Computed values

- RhIrCo₄Si₂ (space group No. 115): GGA-PBEsol conventional cell volume 92.46 Å³, number of formula units Z 1
- CuGeAsS (space group No. 29): r²SCAN+rVV10 conventional cell volume (Z = 4) 317.0 Å³, volume per atom 19.81 Å³
- Ir₃Fe (space group No. 221): GGA-PBEsol unit-cell volume (4 atoms) 52.69 Å³, volume per atom 13.17 Å³
- HgCd₂Mg₂Se₅ (space group No. 44): DFT-LDA unit cell volume 539.9 Å³, number of formula units Z 2
- Hg₂SeTe (space group No. 156): RPBE unit cell volume 141.8 Å³, number of atoms in the cell 4
- RbZnSb (space group P63/mmc): HSE volume of the unit cell (Z = 2) 204.9 Å³, volume per atom 34.15 Å³
- Ti2V3CrB2C4 (space group Amm2): GGA-PBEsol volume of the conventional unit cell 218.2 Å³, number of atoms in the cell 24
- rhombohedral silver tantalate (space group No. 161): r²SCAN+rVV10 cell volume V (hexagonal axes) 360.0 Å³, number of formula units Z 6
- Ge₄Zn₂O₄Br₃Cl (space group No. 1): rev-vdW-DF2 cell volume 261.5 Å³, number of formula units Z 1, volume per atom 18.68 Å³
- hexagonal SnPt: GGA-PBE volume of the unit cell 83.77 Å³, number of atoms in the cell 4
- ZnAuTa₂ (space group No. 123): rSCAN cell volume V (4 atoms) 66.00 Å³
- MoTc (space group Pm-3m): r²SCAN unit cell volume 29.98 Å³, number of formula units Z 1